Within r²SCAN, NbPdCu2 in Pmmn is found to have a volume of the conventional unit cell of 111.4 Å³ and a number of formula units Z of 2.